When Hg3MoTe2F6 (No. 12) is calculated with r2SCAN+U+rVV10, the electric field gradient Vzz at Mo is -15.0 ×10²¹ V/m², the EFG asymmetry (Mo) is 0.09, the absolute value of the nuclear quadrupole coupling constant of molybdenum is 7.96 MHz, the highest pure quadrupole resonance frequency of molybdenum is 2.39 MHz, the electric field gradient Vzz at Te is -17.8 ×10²¹ V/m² and the EFG asymmetry (Te) is 0.55.
We ran r²SCAN on La2Pt6SiSb (No. 59) and found that its electric field gradient Vzz at La is -2.80 ×10²¹ V/m², its EFG asymmetry (La) is 0.85, its absolute value of the nuclear quadrupole coupling constant of lanthanum is 14.0 MHz, its highest pure quadrupole resonance frequency of lanthanum is 2.76 MHz, its electric field gradient Vzz at Si is -2.13 ×10²¹ V/m² and its EFG asymmetry (Si) is 0.56.
We ran r²SCAN on the La-Y-Ni compound LaY3Ni8 (No. 160) and found that its electric field gradient Vzz at La is -0.72 ×10²¹ V/m², its EFG asymmetry (La) is 0.00, its absolute value of the nuclear quadrupole coupling constant of lanthanum is 3.59 MHz and its highest pure quadrupole resonance frequency of lanthanum is 0.770 MHz.
We ran r2SCAN+rVV10 on Sr3CaN2 (strontium calcium nitride) (No. 12) and found that its electric field gradient Vzz at Ca is 2.32 ×10²¹ V/m², its EFG asymmetry (Ca) is 0.20, its absolute value of the nuclear quadrupole coupling constant of calcium is 2.29 MHz and its highest pure quadrupole resonance frequency of calcium is 0.488 MHz.
When the Ca-La-Ag-Sn compound Ca2LaAg2Sn2 (No. 166) is calculated with r²SCAN, the electric field gradient Vzz at Ca is 1.11 ×10²¹ V/m², the EFG asymmetry (Ca) is 0.00, the absolute value of the nuclear quadrupole coupling constant of calcium is 1.09 MHz, the highest pure quadrupole resonance frequency of calcium is 0.234 MHz, the electric field gradient Vzz at La is 1.38 ×10²¹ V/m² and the EFG asymmetry (La) is 0.00.
When K2Sc2HfS6 (C2/m) is calculated with r²SCAN, the electric field gradient Vzz at K is -2.34 ×10²¹ V/m², the EFG asymmetry (K) is 0.04, the absolute value of the nuclear quadrupole coupling constant of potassium is 3.42 MHz, the highest pure quadrupole resonance frequency of potassium is 1.71 MHz, the electric field gradient Vzz at Sc is 0.29 ×10²¹ V/m² and the EFG asymmetry (Sc) is 0.45.
We ran r²SCAN on the Ti-Zn-Bi compound Ti9ZnBi2 (No. 123) and found that its electric field gradient Vzz at Zn is 0.44 ×10²¹ V/m², its EFG asymmetry (Zn) is 0.82, its absolute value of the nuclear quadrupole coupling constant of zinc is 1.28 MHz, its highest pure quadrupole resonance frequency of zinc is 0.350 MHz, its electric field gradient Vzz at Bi is 11.0 ×10²¹ V/m² and its EFG asymmetry (Bi) is 0.28.
We ran r²SCAN on the Nb-Mo-Rh-Pt compound NbMoRhPt (No. 47) and found that its electric field gradient Vzz at Nb is -0.87 ×10²¹ V/m², its absolute value of the nuclear quadrupole coupling constant of niobium is 6.75 MHz and its highest pure quadrupole resonance frequency of niobium is 1.12 MHz.
When NpHI2 (No. 8) is calculated with r2SCAN+rVV10, the electric field gradient Vzz at H is -0.39 ×10²¹ V/m², the EFG asymmetry (H) is 0.06, the absolute value of the nuclear quadrupole coupling constant of hydrogen is 0.027 MHz and the highest pure quadrupole resonance frequency of hydrogen is 0.021 MHz.
When K2BaHg2Se4 (C2/m) is calculated with r2SCAN+rVV10, the electric field gradient Vzz at K is 0.73 ×10²¹ V/m², the EFG asymmetry (K) is 0.38, the absolute value of the nuclear quadrupole coupling constant of potassium is 1.07 MHz, the highest pure quadrupole resonance frequency of potassium is 0.548 MHz, the electric field gradient Vzz at Ba is 8.92 ×10²¹ V/m² and the EFG asymmetry (Ba) is 0.22.
We ran r²SCAN on the Ir-Pd-Zn compound Ir2PdZn8 (No. 65) and found that its electric field gradient Vzz at Pd is -5.15 ×10²¹ V/m², its EFG asymmetry (Pd) is 0.18, its absolute value of the nuclear quadrupole coupling constant of palladium is 82.2 MHz and its highest pure quadrupole resonance frequency of palladium is 24.5 MHz.
When K2PbTeO6 (No. 146) is calculated with r²SCAN, the electric field gradient Vzz at Pb is 13.2 ×10²¹ V/m², the EFG asymmetry (Pb) is 0.00, the electric field gradient Vzz at Te is 0.80 ×10²¹ V/m² and the EFG asymmetry (Te) is 0.00.
We ran r2SCAN+U on Sr3YFe2O8 (strontium yttrium iron oxide) (No. 8) and found that its electric field gradient Vzz at Y is -10.6 ×10²¹ V/m² and its EFG asymmetry (Y) is 0.61.
We ran r²SCAN on Li2CeHfSe4 (lithium cerium hafnium selenide) (No. 10) and found that its electric field gradient Vzz at Hf is 5.58 ×10²¹ V/m², its EFG asymmetry (Hf) is 0.97, its absolute value of the nuclear quadrupole coupling constant of hafnium is 454 MHz and its highest pure quadrupole resonance frequency of hafnium is 87.6 MHz.
We ran r²SCAN on the La-Mg-Pt compound LaMg4Pt (No. 51) and found that its electric field gradient Vzz at La is 6.14 ×10²¹ V/m², its absolute value of the nuclear quadrupole coupling constant of lanthanum is 30.6 MHz and its highest pure quadrupole resonance frequency of lanthanum is 6.55 MHz.
When MgSiTeO6 (No. 163) is calculated with r²SCAN, the electric field gradient Vzz at Mg is -0.22 ×10²¹ V/m², the EFG asymmetry (Mg) is 0.00, the absolute value of the nuclear quadrupole coupling constant of magnesium is 1.08 MHz, the highest pure quadrupole resonance frequency of magnesium is 0.324 MHz, the electric field gradient Vzz at Si is 0.53 ×10²¹ V/m² and the EFG asymmetry (Si) is 0.00.
When the Ca-Ni-In-Sn compound Ca3NiIn3Sn2 (No. 189) is calculated with r²SCAN, the electric field gradient Vzz at Sn is -22.3 ×10²¹ V/m² and the EFG asymmetry (Sn) is 0.00.
When MgRh2Ge (magnesium rhodium germanide) (No. 123) is calculated with r²SCAN, the electric field gradient Vzz at Ge is 3.51 ×10²¹ V/m², the EFG asymmetry (Ge) is 0.00, the absolute value of the nuclear quadrupole coupling constant of germanium is 16.7 MHz and the highest pure quadrupole resonance frequency of germanium is 2.78 MHz.
When LaYC3 (lanthanum yttrium carbide) (No. 199) is calculated with r²SCAN, the electric field gradient Vzz at La is -11.5 ×10²¹ V/m², the EFG asymmetry (La) is 0.00, the absolute value of the nuclear quadrupole coupling constant of lanthanum is 57.5 MHz, the highest pure quadrupole resonance frequency of lanthanum is 12.3 MHz, the electric field gradient Vzz at Y is -5.10 ×10²¹ V/m² and the EFG asymmetry (Y) is 0.00.
We ran r²SCAN on the Ta-Zn-Ga compound TaZn2Ga (No. 123) and found that its electric field gradient Vzz at Ta is -3.58 ×10²¹ V/m², its EFG asymmetry (Ta) is 0.00, its absolute value of the nuclear quadrupole coupling constant of tantalum is 275 MHz, its highest pure quadrupole resonance frequency of tantalum is 58.8 MHz, its electric field gradient Vzz at Zn is 6.40 ×10²¹ V/m² and its EFG asymmetry (Zn) is 0.40.
We ran r²SCAN on the Sc-Ni-Cu compound Sc4Ni2Cu3 (No. 164) and found that its electric field gradient Vzz at Ni is -1.52 ×10²¹ V/m², its EFG asymmetry (Ni) is 0.00, its absolute value of the nuclear quadrupole coupling constant of nickel is 5.94 MHz and its highest pure quadrupole resonance frequency of nickel is 2.97 MHz.
We ran r²SCAN on the Ba-Pd-Ag compound Ba3PdAg (No. 63) and found that its electric field gradient Vzz at Pd is -1.86 ×10²¹ V/m², its EFG asymmetry (Pd) is 0.64, its absolute value of the nuclear quadrupole coupling constant of palladium is 29.6 MHz, its highest pure quadrupole resonance frequency of palladium is 8.31 MHz, its electric field gradient Vzz at Ag is -4.04 ×10²¹ V/m² and its EFG asymmetry (Ag) is 0.71.
When the Sc-Zr-Zn compound Sc2ZrZn5 (No. 38) is calculated with r²SCAN, the electric field gradient Vzz at Zr is 4.79 ×10²¹ V/m², the EFG asymmetry (Zr) is 0.70, the absolute value of the nuclear quadrupole coupling constant of zirconium is 20.4 MHz and the highest pure quadrupole resonance frequency of zirconium is 5.67 MHz.
We ran r²SCAN on olivine-type LiCdPO4 and found that its electric field gradient Vzz at Li is 0.064 ×10²¹ V/m², its EFG asymmetry (Li) is 0.80, its absolute value of the nuclear quadrupole coupling constant of lithium is 0.062 MHz, its highest pure quadrupole resonance frequency of lithium is 0.034 MHz, its electric field gradient Vzz at Cd is 7.06 ×10²¹ V/m² and its EFG asymmetry (Cd) is 0.39.